Simulation summary

Compound  Space group  Case  Method  Remark  Result
BiMg3O5  P-1  -  r2SCAN+rVV10  -  density 5.95 g/cm³; energy relative to the most stable decomposition products 61 meV/atom; energy of cohesion 4.82 eV per atom
InGa4Al2Sb7  R3m  -  DFT-r2SCAN  -  density 5.146 g/cm³; mean nearest-neighbour distance 2.672 Å; unit-cell edge length a 4.393 Å; cell parameter along the c axis 75.32 Å; average nearest-neighbor distance at the 4-coordinate Sb site 2.691 Å
NbRu3  P63/mmc  -  DFT-r2SCAN  -  density 11.32 g/cm³; mean nearest-neighbour distance 2.701 Å; unit-cell edge length a 5.551 Å; cell parameter along the c axis 4.353 Å; average nearest-neighbor distance at the 12-coordinate Ru site 2.738 Å
glassy Si0.74Y0.26O0.609N0.841  -  -  r2SCAN+rVV10  a learned potential made the glass  density 3.527 g/cm³; tensile modulus 145.044 GPa; mean number of nearest neighbours around a cation 4.534; mean nearest-neighbour bond distance 1.932 Å; formation energy relative to the pure elements -2.042 eV per atom
glassy 70Bi2O3–30Al2O3 (mol%)  -  -  r2SCAN+rVV10  a learned potential made the glass  density 7.247 g/cm³; tensile modulus 50.504 GPa; mean number of nearest neighbours around a cation 4.742; mean nearest-neighbour bond distance 2.146 Å; formation energy relative to the pure elements -1.855 eV per atom
Li2CuSbS4  I-42m  -  DFT-r2SCAN  -  density 3.30 g/cm³; energy relative to the most stable decomposition products 21 meV/atom; energy of cohesion 3.43 eV per atom
HoRhZn  Pnma  -  DFT-r2SCAN  -  density 10.09 g/cm³; energy relative to the most stable decomposition products -21 meV/atom; DOS at the Fermi level 0.44 per eV per atom
Sn2Pb4SiO8  I-4m2  -  DFT-r2SCAN  -  density 6.944 g/cm³; mean nearest-neighbour distance 1.953 Å; unit-cell edge length a 7.401 Å; cell parameter along the c axis 10.67 Å; average distance d_avg from Sn to the 2 nearest atoms 2.044 Å; average distance d_avg from Pb to the 2 nearest atoms 2.193 Å
MnZn2  I41/amd  -  DFT-r2SCAN  -  density 7.39 g/cm³; energy relative to the most stable decomposition products 20 meV/atom; energy of cohesion 2.14 eV per atom; DOS at the Fermi level 0.54 per eV per atom
glassy Al40O60  -  -  r2SCAN+rVV10  a learned potential made the glass  density 3.14 g/cm³
NiLi6  R-3m  -  DFT-r2SCAN  -  density 1.492 g/cm³; mean nearest-neighbour distance 2.536 Å; unit-cell edge length a 4.464 Å; cell parameter along the c axis 19.41 Å; mean first-shell distance ⟨R⟩ for the Li site 2.899 Å
ZnFeOCl3  Pmmn  -  r2SCAN+U+rVV10  -  density 3.40 g/cm³; energy relative to the most stable decomposition products 15 meV/atom
melt-quenched amorphous Fe77B13Co10  -  -  DFT-r2SCAN  a learned potential made the glass  density 7.55 g/cm³
melt-quenched amorphous Co43Cu14.2Nb14.2Ti14.2Zr14.2  -  -  DFT-r2SCAN  a learned potential made the glass  density 7.82 g/cm³
KLiGeCl6  F-43m  -  DFT-HSE06  -  density 2.393 g/cm³; mean nearest-neighbour distance 2.547 Å; unit-cell edge length a 9.725 Å; average nearest-neighbor distance at the 12-coordinate Li site 3.441 Å
TiWSi  Pnma  -  DFT-r2SCAN  -  density 9.48 g/cm³; energy relative to the most stable decomposition products 10 meV/atom; energy of cohesion 6.35 eV per atom; DOS at the Fermi level 0.42 per eV per atom
Sr2CuGeSi2  Fmmm  -  DFT-r2SCAN  -  density 4.42 g/cm³; energy relative to the most stable decomposition products 0 meV/atom; energy of cohesion 4.02 eV per atom; DOS at the Fermi level 0.12 per eV per atom
CuAuTa2Se5  Cmcm  -  r2SCAN+rVV10  -  density 8.09 g/cm³; energy relative to the most stable decomposition products 223 meV/atom; energy of cohesion 4.72 eV per atom; DOS at the Fermi level 0.33 per eV per atom
Mn7Se8  P-4m2  -  DFT-r2SCAN  -  density 4.49 g/cm³; energy relative to the most stable decomposition products 113 meV/atom; energy of cohesion 3.63 eV per atom; DOS at the Fermi level 0.43 per eV per atom
GdIn13Se21  P1  -  r2SCAN+rVV10  -  density 5.89 g/cm³; energy relative to the most stable decomposition products 23 meV/atom; energy of cohesion 3.48 eV per atom
glassy Al0.68Mg0.32O1.025N0.21  -  -  r2SCAN+rVV10  a learned potential made the glass  density 2.970 g/cm³; tensile modulus 145.616 GPa; mean number of nearest neighbours around a cation 4.335; mean nearest-neighbour bond distance 1.887 Å; formation energy relative to the pure elements -2.785 eV per atom
glassy 66SiO2–34GeO2 (mol%)  -  -  r2SCAN+rVV10  a learned potential made the glass  density 2.751 g/cm³; tensile modulus 60.867 GPa; mean number of nearest neighbours around a cation 4.005; mean nearest-neighbour bond distance 1.664 Å; formation energy relative to the pure elements -2.535 eV per atom
BaPd3Au2  P6/mmm  -  DFT-r2SCAN  -  density 11.37 g/cm³; energy relative to the most stable decomposition products -10 meV/atom; DOS at the Fermi level 0.48 per eV per atom
Co4LiGaGe2  P4/mmm  (1+1) SL  DFT-PBEsol  -  density 8.574 g/cm³; mean nearest-neighbour distance 2.428 Å; unit-cell edge length a 3.983 Å; cell parameter along the c axis 5.588 Å; average distance d_avg from Ga to the 8 nearest atoms 2.423 Å; average distance d_avg from Li to the 8 nearest atoms 2.442 Å